Computed values

[r²SCAN] monoclinic Zn3CaGe2 [C2/m, #12]: mean ε2 over 800–2500 nm (interband only, no Drude term) = 28
[r²SCAN] BaSc2As2O [P4/mmm]: mean ε2 over 800–2500 nm (interband only, no Drude term) = 3.6